Q: What does r2SCAN+rVV10 give for inverse perovskite Pr₃InN?
A: The abs. cross section per particle volume (small sphere in water, 400–700 nm) is 17 μm²/μm³ and the abs. cross section per particle volume (small sphere in water, 700–1350 nm) is 3.4 μm²/μm³.

Q: What does N12 give for the (100) face of ScZrTi₂P₂ (I4mm) (thickness t = 7.3 Å) (remark: doubtful: it includes the strain energy of another functional's geometry)?
A: The surface energy is 2.13 J/m^2.